Simulation summary

| Crystal | Symmetry | System | Theory | Remark | Result |
|---|---|---|---|---|---|
| La$_8$CoIrPt$_2$ | P2/m | - | DFT-r2SCAN | - | density of states at the Fermi energy 0.70 per eV per atom |
| PbMgCdCl$_6$ | P-31c | - | r2SCAN+rVV10 | - | first-neighbor distance r(Mg–Cl) 2.50 Å; first-neighbor distance r(Cd–Cl) 2.62 Å; first-neighbor distance r(Pb–Cl) 2.89 Å |
| Zr$_4$InSbN$_2$ | P-6m2 | - | DFT-r2SCAN | - | density of states at the Fermi energy 0.52 per eV per atom |
| monoclinic ZrO$_2$ | - | defect pair of a Ga-on-Zr substitution and a Ca-on-Zr substitution | DFT-r2SCAN | the host may rearrange around Ca_Zr–Ga_Zr(-1); the host may rearrange around Ca_Zr(0); a level of Ca_Zr–Ga_Zr may be missing | association energy for $\mathrm{Ca_{Zr}}^{0}$ + $\mathrm{Ga_{Zr}}^{-1}$ -> ($\mathrm{Ca_{Zr}}$–$\mathrm{Ga_{Zr}}$)$^{-1}$ (energy cost of separating the pair) 1.01 eV |